Computed values

Within BEEF-vdW, a neutral nickel monovacancy (site 1 of 3) in La2Ni4AgP3 (P-4m2) (30-atom supercell) is found to have a density of states within about 0.4 eV of the Fermi energy of 0.538 states/eV per atom. Within SCAN+rVV10, IrPb (P63/mmc) is found to have a density of states within about 0.4 eV of the Fermi energy of 0.644 states/eV per atom. Within HSE06 hybrid DFT, Co3PtAl4 (P4/mmm) is found to have a density of states within about 0.4 eV of the Fermi energy of 0.251 states/eV per atom. Ge substituting for Ga (9-fold site) in CaCo2Ga3 (Cmcm) (1 in 12) was studied in r2SCAN meta-GGA, where its density of states within about 0.4 eV of the Fermi energy equals 0.614 states/eV per atom. Au4AgIn (Cmmm) was studied in DFT-LDA, where its density of states within about 0.4 eV of the Fermi energy equals 0.301 states/eV per atom. Y3P2Bi (P-3m1) (external pressure of 2 GPa) was studied in HSE06 hybrid DFT, where its density of states within about 0.4 eV of the Fermi energy equals 0.172 states/eV per atom.